crystal & case & functional & remark & result \\
\hline
non-crystalline O45.45Hf18.18Si18.18N18.18 & Mn incorporated on the Si site (Mn_Si) & HSE06 & this method missed its lab check in oxides; a learned potential made the glass; only 3 of 6 sites gave a value & standard deviation over sites of the vertical level above valence band (charge -1 to 0) 0.11 eV \\
non-crystalline O60La40 & Sr incorporated on the La site (Sr_La) & HSE06 & this method missed its lab check; a learned potential made the glass & standard deviation over sites of the vertical level above valence band (charge 0 to -1) 0.17 eV \\
amorphous TiO2 & interstitial Co & HSE06 & this method missed its lab check; a learned potential made the glass & standard deviation over sites of the vertical level above valence band (charge +3 to +2) 0.15 eV; standard deviation over sites of the vertical level above valence band (charge +2 to +3) 0.23 eV; standard deviation over sites of the vertical level above valence band (charge +1 to +2) 0.09 eV \\
non-crystalline O71.43Ta28.57 & Br incorporated on the O site (Br_O) & HSE06 & this method missed its lab check; a learned potential made the glass; only 2 of 6 sites gave a value & standard deviation over sites of the vertical level above valence band (charge -1 to 0) 0.05 eV \\